First-principles data

## CsLa2Cl5 (I4/mcm, #140)
HSE06+D3 results
conventional cell volume (Z = 4): 903.0 Å³